{"compound": "Ba3Al2As4", "space_group": "Pnma", "method": "r2SCAN+rVV10", "electric field gradient (EFG) Vzz at aluminum nuclei [×10²¹ V/m²]": -0.79, "EFG asymmetry parameter η at the Al site": 0.87, "absolute value of eQV_zz/h at the aluminum nucleus [MHz]": 2.81, "position of the highest-frequency peak in the aluminum NQR spectrum [MHz]": 0.759}